Computed values

Compound; Space group; Theory; Mean Ca Bader volume [Å3]; Mean Zn Bader volume [Å3]; Mean Si Bader volume [Å3]
Ca2ZnSi3; Imm2; DFT (r2SCAN); 13.9; 20.7; 24.7